Simulation summary

Cl6 K3 Ru1 (#14) by r2SCAN+rVV10 → energy above hull 23 meV/atom, cohesive energy 3.44 eV/atom, density 2.65 g/cm³
P2 S7 Sm1 Tl2 (#15) by r2SCAN+rVV10 (remark: 4f levels left out) → energy above hull 0.0 meV/atom, density 4.70 g/cm³, formation energy with spin-orbit coupling -0.876 eV/atom
Ba2 O7 Sr1 Zr2 (#139) by r²SCAN → energy above hull 42 meV/atom, cohesive energy 6.55 eV/atom, density 5.76 g/cm³
Na$_{3}$Cm$_{2}$(BO$_{3}$)$_{3}$ (#38) by r²SCAN → energy above hull 0.0 meV/atom, cohesive energy 6.02 eV/atom, density 6.11 g/cm³, net moment 0.00 μB per formula unit, formation energy with spin-orbit coupling -2.777 eV/atom
Bi1 Cs1 Mg4 Sb2 (#123) by r2SCAN+rVV10 → energy above hull 16 meV/atom, cohesive energy 2.60 eV/atom, density 4.38 g/cm³, formation energy with spin-orbit coupling -0.564 eV/atom
C$_{2}$H$_{6}$N$_{3}$O$_{4}$PS (#9) by r2SCAN+rVV10 → energy above hull 142 meV/atom, cohesive energy 4.42 eV/atom, density 1.87 g/cm³
In1 Mn1 Sc1 Se3 (#11) by r2SCAN+rVV10 → energy above hull 71 meV/atom, cohesive energy 4.24 eV/atom, density 4.92 g/cm³
KHg2RhF8 (P2/m) by r²SCAN → energy above hull 42 meV/atom, cohesive energy 3.09 eV/atom, density 6.72 g/cm³, formation energy with spin-orbit coupling -1.894 eV/atom
TlBiSeCl2 (Cmcm) by r2SCAN+rVV10 → energy above hull 75 meV/atom, cohesive energy 2.96 eV/atom, density 6.14 g/cm³, formation energy with spin-orbit coupling -0.814 eV/atom
Fr$_{3}$VCl$_{6}$·4H$_{2}$O (#71) by r2SCAN+U → energy above hull 0.0 meV/atom, density 3.55 g/cm³, formation energy with spin-orbit coupling -1.517 eV/atom
CdNp4O12 (C2/m) by r2SCAN+U → energy above hull 88 meV/atom, density 7.62 g/cm³
F5 K4 Tl1 (#71) by r²SCAN → energy above hull 12 meV/atom, cohesive energy 3.70 eV/atom, density 3.90 g/cm³, formation energy with spin-orbit coupling -2.689 eV/atom
RbCaMnI5 (C2/c) by r2SCAN+U+rVV10 → energy above hull 57 meV/atom, density 3.89 g/cm³, formation energy with spin-orbit coupling -1.382 eV/atom
NaNpP2O7 (C2) by r2SCAN+U → energy above hull 62 meV/atom, density 4.65 g/cm³
O3 Ru1 Sr1 (#11) by r²SCAN → energy above hull 67 meV/atom, cohesive energy 5.31 eV/atom, density 6.01 g/cm³; vs observed: O3 Ru1 Sr1 (orthorhombic, Pnma): density = 6.484 g/cm³
Tl3U2VSe6 (C2/m) by r2SCAN+rVV10 → energy above hull 23 meV/atom, cohesive energy 4.43 eV/atom, density 8.03 g/cm³, formation energy with spin-orbit coupling -1.034 eV/atom